crystal  space group  method  remark  net magnetic moment [μB/formula unit]
Ni4PtCo2Fe  Pmmm, no. 47  hybrid DFT (HSE06)  another spin order may be lower  11.29
Y3CN  C2/m, no. 12  DFT (r2SCAN)  the magnetic order is undecided  0.19